CSnZr3 (Pm-3m) by r²SCAN → volume of the unit cell 95.00 Å³, number of formula units Z 1
N2STe2Y4 (C2/m) by r²SCAN → volume of the unit cell 437.1 Å³, number of atoms in the cell 18, volume per atom 24.28 Å³
Na3SI (Pm-3m) by PBE → volume of the unit cell (5 atoms) 150.5 Å³, volume per atom 30.10 Å³
KLaTe2 (R-3m) by LDA → volume of the unit cell (hexagonal axes) 430.6 Å³, number of atoms in the cell 12, volume per atom 35.88 Å³
YPt2Al (R-3m) by r²SCAN → volume of the unit cell (hexagonal axes, 12 atoms) 229.0 Å³
Mg3SnSi2O8 (C2/m) by r²SCAN → volume of the unit cell (28 atoms) 335.7 Å³, volume per atom 11.99 Å³
FeGaInMn (Pmmm) by HSE06 → volume of the unit cell (4 atoms) 66.81 Å³, volume per atom 16.70 Å³
Z phase (CrNNb) by PBEsol → volume of the unit cell (Z = 2) 65.40 Å³, volume per atom 10.90 Å³
SrO4 (I4/mmm) by PBE → volume of the unit cell 158.3 Å³, number of atoms in the cell 10
LiNbO3-type LiO3Ta by PBE → volume of the unit cell (hexagonal axes, 30 atoms) 325.7 Å³
NiPdSi (P-62m) by HSE06 → volume of the unit cell (9 atoms) 113.2 Å³
Al2AsSbO8 (Cmmm) by HSE06 → volume of the unit cell 228.2 Å³, number of formula units Z 2
Cu4Nb5Si4 (I4/m) by r²SCAN → volume of the unit cell (26 atoms) 372.1 Å³
2H-CuInO2 (P63/mmc) by PBEsol → volume of the unit cell 108.4 Å³, number of atoms in the cell 8
GeO4Zr (P-4m2) by LDA+U → volume of the unit cell 61.40 Å³, number of formula units Z 1
Al3Co4Nb (P4/mmm) by MACE-MPA-0 (machine-learned potential) → volume of the unit cell (Z = 1) 98.76 Å³, volume per atom 12.34 Å³
K2LiSb (R3m) by PET-MAD-S 1.6 (machine-learned potential) → volume of the unit cell (hexagonal axes, 12 atoms) 401.6 Å³
Ag3AuC4N4S4 (P1) by PET-OMAD-S (machine-learned potential) → volume of the unit cell (16 atoms) 288.6 Å³, volume per atom 18.04 Å³
Co2Ni2Pt5Ru (P2/m) by r²SCAN (remark: doubtful) → volume of the unit cell 135.4 Å³, number of formula units Z 1
Fe3K2Se4 (Ibam) by r²SCAN → volume of the unit cell (Z = 4) 882.0 Å³
C49 Si2Zr by MACE-MPA-0 (machine-learned potential) → volume of the unit cell (Z = 4) 200.5 Å³
CuF2Li (P4/mmm) by SevenNet-l3i5 (machine-learned potential) (remark: doubtful: it relaxed to a cell whose proportions differ from the given one's by over 8%) → volume of the unit cell 43.04 Å³, number of atoms in the cell 4
Tl2HfSe3 (P21/m) by PBEsol → volume of the unit cell (12 atoms) 325.5 Å³, volume per atom 27.13 Å³
PPbPt4 (P4/nmm) by r²SCAN → volume of the unit cell 208.6 Å³, number of atoms in the cell 12
NiAs-type PtSn by MS-PBEl → volume of the unit cell (Z = 2) 80.19 Å³
Ba2ScSr (P4mm) by r2SCAN+SOC → volume of the unit cell 198.2 Å³, number of atoms in the cell 4
Cu6P2S (P-3m1) by r²SCAN → volume of the unit cell (Z = 1) 123.7 Å³
AuIn4Ni2 (R-3m) by SevenNet-l3i5 (machine-learned potential) → volume of the unit cell (hexagonal axes) 428.2 Å³, number of atoms in the cell 21, volume per atom 20.39 Å³
AgAlSe4Zn2 (Fmm2) by HSE06 → volume of the unit cell (Z = 4) 764.6 Å³
HfCrPt4 (Pmmm) by PET-OMat-S (machine-learned potential) (remark: not the ground state) → volume of the unit cell 95.83 Å³, number of atoms in the cell 6
AgPRu (F-43m) by LDA → volume of the unit cell 176.9 Å³, number of formula units Z 4
PS4Sr (P-1) by PBEsol → volume of the unit cell (12 atoms) 292.2 Å³, volume per atom 24.35 Å³